DFT results

a (100)-oriented In3AlCl6 surface [Cmc21] was studied in r2SCAN+rVV10, where its E_surf equals 0.1 J m-2.
a (010)-oriented CdZnO2 surface [Cmc21] (6.3 Å thin film) was studied in BEEF-vdW (remark: doubtful: it includes the strain energy of another functional's geometry), where its E_surf equals 1.0 J m-2.